r2SCAN meta-GGA run on tetragonal Sc-Sn compound ScSn2 (space group I41/amd, #141) finished: unit cell volume (24 atoms) = 565.7 Å³
r2SCAN meta-GGA run on monoclinic Hf-Ni-Zn compound Hf2Ni2Zn3 (space group C2/m, #12) finished: unit cell volume = 208.3 Å³, number of atoms in the cell = 14
r2SCAN meta-GGA run on Heusler Ru2TiAl finished: unit cell volume (16 atoms) = 221.8 Å³
r²SCAN+rVV10 run on monoclinic Tl2USnS4 (thallium uranium tin sulfide) (space group P2/m, #10) finished: unit cell volume = 214.1 Å³, number of atoms in the cell = 8
r2SCAN meta-GGA run on tetragonal La-Ru-Sn compound LaRuSn (space group P4/nmm, #129) finished: unit cell volume (Z = 2) = 151.9 Å³, volume per atom = 25.32 Å³
r²SCAN+D3(BJ) run on monoclinic O1 Sb2 Se2 (space group C2/m, #12) finished: unit cell volume (20 atoms) = 477.7 Å³
DFT (PBEsol) run on rhombohedral C2 Fe1 Mg1 O6 (space group R-3, #148) finished: unit cell volume (hexagonal axes, Z = 3) = 280.6 Å³
OFR2 run on Ni5TlP (space group P4/mmm) finished: unit cell volume = 86.24 Å³, number of atoms in the cell = 7
rev-vdW-DF2 run on monoclinic SnMoS4 (tin molybdenum sulfide) (space group P2/m, #10) finished: unit cell volume = 123.8 Å³, number of formula units Z = 1, volume per atom = 20.63 Å³
r²SCAN+U run on trigonal Mo1 O8 Rb1 S2 (space group P-3, #147) finished: unit cell volume (12 atoms) = 177.4 Å³
WC run on cubic Bi1 Ge1 O6 Pb1 Ta1 (space group F-43m, #216) finished: unit cell volume (40 atoms) = 610.9 Å³, volume per atom = 15.27 Å³
DFT (PBEsol) run on hexagonal Y-Pb compound Y5Pb3 (space group P63/mcm, #193) finished: unit cell volume (Z = 2) = 453.5 Å³
DFT (PBEsol) run on orthorhombic CsLi2Sb (cesium lithium antimonide) (space group Pmmn, #59) finished: unit cell volume = 245.7 Å³, number of atoms in the cell = 8
DFT (PBE) run on AlB2-type vanadium diboride (space group P6/mmm, #191) finished: unit cell volume (3 atoms) = 23.55 Å³
r²SCAN+U run on orthorhombic Ca2WO5 (calcium tungsten oxide) (space group Pna21, #33) finished: unit cell volume = 406.7 Å³, number of atoms in the cell = 32
DFT (PBE) run on triclinic LaCoNi3B4 (lanthanum cobalt nickel boride) (space group P-1, #2) finished: unit cell volume = 198.0 Å³, number of atoms in the cell = 18, volume per atom = 11.00 Å³